DFT results

According to r²SCAN+rVV10, Au2Bi2Sr3 (space group C2/m) has a Bader partial charge averaged over Sr sites of 1.39 e, a Bader partial charge averaged over Au sites of -0.90 e and a Bader partial charge averaged over Bi sites of -1.19 e. At the r²SCAN+rVV10 level, RbHgI (space group P4/nmm) shows a Bader partial charge averaged over Rb sites of 0.81 e, a Bader partial charge averaged over Hg sites of -0.05 e and a Bader partial charge averaged over I sites of -0.76 e. At the r²SCAN+rVV10 level, Ag2BaGeS3Se (space group P1) shows a Bader partial charge averaged over Ag sites of 0.36 e, a Bader partial charge averaged over Ba sites of 1.51 e, a Bader partial charge averaged over Ge sites of 1.34 e, a Bader partial charge averaged over Se sites of -0.79 e and a Bader partial charge averaged over S sites of -0.93 e. According to r2SCAN, GaS4Sc6 (space group Cmcm) has a Bader partial charge averaged over Sc sites of 1.46 e, a Bader partial charge averaged over Ga sites of -2.13 e and a Bader partial charge averaged over S sites of -1.66 e. According to r2SCAN, As6PtRu (space group C2/m) has a Bader partial charge averaged over Ru sites of 0.02 e, a Bader partial charge averaged over Pt sites of -0.36 e and a Bader partial charge averaged over As sites of 0.06 e. At the r²SCAN+rVV10 level, C16H16BrNO (space group P21) shows a Bader partial charge averaged over C sites of 0.09 e, a Bader partial charge averaged over H sites of 0.07 e, a Bader partial charge averaged over O sites of -1.26 e, a Bader partial charge averaged over N sites of -1.34 e and a Bader partial charge averaged over Br sites of -0.07 e. According to r2SCAN, Au7Sr2Zn (space group P-4m2) has a Bader partial charge averaged over Sr sites of 1.48 e, a Bader partial charge averaged over Au sites of -0.49 e and a Bader partial charge averaged over Zn sites of 0.49 e. According to r²SCAN+U, Li6NpO6 (space group R-3m) has a Bader partial charge averaged over Li sites of 0.89 e, a Bader partial charge averaged over Np sites of 2.79 e and a Bader partial charge averaged over O sites of -1.35 e.